DFT results

Calculations on the (213̄0) surface plane of wurtzite zinc monoselenide (space group P6₃mc) (outermost layer ZnSe, subsurface ZnSe) with r2SCAN yield an outer atoms move out from slab middle (Zn) of -0.56 Å and an outer atoms move out from slab middle (Se) of 0.13 Å. With r2SCAN, we obtain for the (100) surface of Zn4P6ON12 (space group I-43m) (ending in half a plane of P over 2 Zn) an outer atoms move out from slab middle (P) of 0.18 Å. Calculations on the (101̄0) surface plane of trigonal PdCoSb₂ (space group P3̄m1) (outermost layer Sb, subsurface CoPd) with r2SCAN yield an outer atoms move out from slab middle (Sb) of -0.09 Å. Calculations on the (111) surface plane of cubic SnVCo₂ (space group Fm3̄m) (outermost layer a half layer of V, subsurface Co) with r2SCAN yield an outer atoms move out from slab middle (V) of -0.20 Å.